Simulation summary

Crystal	Space group	Method	Result
TiTaC	P21/m	PBEsol	unit-cell volume (Z = 2) 79.21 Å³
V2Si	I4/mmm	vdW-DF-C09	unit-cell volume 77.28 Å³; number of formula units Z 2; volume per atom 12.88 Å³